{"formula": "NbV2W", "sg": "Fm-3m", "xc": "r2SCAN", "nearest neighbours (Nb–V) [Å]": 2.69, "nearest neighbours (V–W) [Å]": 2.69}
{"formula": "MnAl2I2Br6", "sg": "C2/m", "xc": "r²SCAN+U+rVV10", "nearest neighbours (Al–Br) [Å]": 2.27, "nearest neighbours (Al–I) [Å]": 2.54, "nearest neighbours (Mn–Br) [Å]": 2.70}
{"formula": "Cr3O4 (trichromium tetroxide)", "sg": "I4_1/amd", "xc": "r²SCAN+U", "nearest neighbours (Cr–O) [Å]": 1.99}
{"formula": "Tl2CdBr4", "sg": "Pbam", "xc": "r²SCAN+rVV10", "nearest neighbours (Cd–Br) [Å]": 2.71, "nearest neighbours (Tl–Br) [Å]": 3.24}